| formula | space group | functional | result |
|---|---|---|---|
| Mo | Fm-3m, cubic | MACE-MPA-0 (machine-learned potential) | volume of the unit cell 65.27 Å³; number of atoms in the cell 4 |
| Ni<sub>2</sub>Mo<sub>2</sub>W | C2/m, monoclinic | PET-OMat-S (machine-learned potential) | unit-cell volume 138.8 Å³; number of atoms in the cell 10; volume per atom 13.88 Å³ |
| Sn<sub>3</sub>ZnSr<sub>2</sub> | P6<sub>3</sub>/mmc, hexagonal | r²SCAN | unit cell volume 365.4 Å³; number of formula units Z 2 |
| Ba<sub>3</sub>Ge<sub>2</sub>C<sub>6</sub>H<sub>3</sub> | P-6m2, hexagonal | r²SCAN | unit-cell volume 456.4 Å³; number of atoms in the cell 28; volume per atom 16.30 Å³ |
| CrCsAs | P4/nmm, tetragonal | r²SCAN | conventional cell volume 235.2 Å³; number of atoms in the cell 6 |
| AgCuK<sub>4</sub>Sb<sub>2</sub> | C2/m, monoclinic | SOGGA | volume of the unit cell (Z = 2) 511.8 Å³ |
| VTiNaO<sub>5</sub> | Cc, monoclinic | r²SCAN | unit cell volume 398.4 Å³; number of formula units Z 4; volume per atom 12.45 Å³ |
| Cd<sub>3</sub>MnBa<sub>2</sub>As<sub>4</sub> | P2<sub>1</sub>/m, monoclinic | r2SCAN+rVV10 | unit cell volume (20 atoms) 531.6 Å³; volume per atom 26.58 Å³ |